platinum(IV) selenide in R-3m, No. 166, at 2 GPa | DFT-LDA | density of states within about 0.2 eV of the Fermi level 0.115 states/eV per atom
scandium disilicide in I4/mmm, No. 139 | sX-LDA | density of states within about 0.2 eV of the Fermi level 0.692 states/eV per atom | mean Fermi velocity 6.575 10⁵ m/s
Sn4MgSe5 in R-3m, No. 166, -1% biaxial strain in the (0001) plane | HSE06 hybrid DFT | density of states within about 0.2 eV of the Fermi level 0.024 states/eV per atom | energy relative to the unstrained cell 1.394 meV/atom | mean in-plane stress, positive in tension -0.851 GPa
Pd7Ge in Fm-3m, No. 225, +1.2% biaxial strain in the (001) plane | rSCAN | density of states within about 0.2 eV of the Fermi level 1.233 states/eV per atom
Zr2CSn in R-3m, No. 166 | HSE06 hybrid DFT | density of states within about 0.2 eV of the Fermi level 0.406 states/eV per atom | mean Fermi velocity 5.857 10⁵ m/s
Al2Ir in Fm-3m, No. 225 | DFT (PBEsol) | density of states within about 0.2 eV of the Fermi level 0.419 states/eV per atom | mean Fermi velocity 8.494 10⁵ m/s | shear modulus (Hill average) 42.46 GPa | Young's modulus (Hill average) 116.4 GPa | elastic constant C11 200.4 GPa | elastic constant C12 123.9 GPa
Ir3Mo in P63/mmc, No. 194, +1.2% biaxial strain in the (11-20) plane | OFR2 | density of states within about 0.2 eV of the Fermi level 0.616 states/eV per atom | energy relative to the unstrained cell 9.041 meV/atom | mean in-plane stress, positive in tension 8.652 GPa
ordered In0.5Al0.5S in I212121, No. 24 | HSE06 hybrid DFT | density of states within about 0.2 eV of the Fermi level 0.050 states/eV per atom
Mo4FeSc in C2/m, No. 12 | DFT (PBEsol) | density of states within about 0.2 eV of the Fermi level 0.981 states/eV per atom | spin polarisation near the Fermi level 19.15 % | largest spin moment on one atom 1.858 μB
RuTa3 in Fm-3m, No. 225, on the lattice of Ta3Nb | DFT (PBEsol) | density of states within about 0.2 eV of the Fermi level 0.673 states/eV per atom | mean Fermi velocity 4.693 10⁵ m/s | Drude plasma energy (mean over directions) 5.446 eV | resistivity times mean free path, ρλ (mean over directions) 10.53 10⁻¹⁶ Ω m²
NbAuB in P-62m, on the lattice of NbNiB | MS1 | density of states within about 0.2 eV of the Fermi level 0.458 states/eV per atom
ReB2 in R-3m, +0.8% biaxial strain in the (10-10) plane | r2SCAN meta-GGA | density of states within about 0.2 eV of the Fermi level 0.274 states/eV per atom | energy relative to the unstrained cell 2.578 meV/atom | mean in-plane stress, positive in tension 5.637 GPa